Simulation summary

Al9P9PbS36Te2 (P1, triclinic) by HSE06 with spin-orbit coupling → HSE06 band gap including spin-orbit coupling 1.22 eV, HSE06 spin-splitting energy ΔE at the VBM 20 meV, HSE06 k-linear spin-splitting coefficient at the VBM 0.56 eV Å, Rashba contribution to the spin texture at the valence band edge (HSE06) 6 %, fraction of the valence-band-edge spin texture along a single axis (HSE06) 99 %, overall weight of one spin axis in the VB-edge spin texture with the HSE06 hybrid functional 99 %
SrWON2 (P31) by HSE06 with spin-orbit coupling → HSE06 band gap including spin-orbit coupling 1.70 eV, HSE06 spin-splitting energy ΔE at the VBM 6 meV, HSE06 k-linear spin-splitting coefficient at the VBM 0.16 eV Å, Rashba contribution to the spin texture at the valence band edge (HSE06) 86 %, fraction of the valence-band-edge spin texture along a single axis (HSE06) 50 %, overall weight of one spin axis in the VB-edge spin texture with the HSE06 hybrid functional 35 %